First-principles data

Pm-3m K3AuO(110) on P63mc MgTe(11-20); r²SCAN+rVV10; ideal work of separation 0.489 J/m²; minimum distance across the interface d<sub>min</sub> 1.85 Å; potential step due to the interface dipole -2.09 eV
ZrSiO<sub>4</sub> in No. 141, interstitial Cu diffusion, zircon-type, q=+2, unpaired electrons: 1; HSE06; E<sub>m</sub> along [0 0 1] 0.31 eV
NaAg<sub>2</sub>OsCl<sub>8</sub> in No. 10; r²SCAN+rVV10; ρλ product along the least favorable axis 418 ×10⁻¹⁶ Ω m²
Nb<sub>2</sub>MoSiTe<sub>6</sub> in No. 62; optB86b-vdW; ρ<sub>calc</sub> 7.00 g/cm3; formation energy with respect to competing phases 4 meV per atom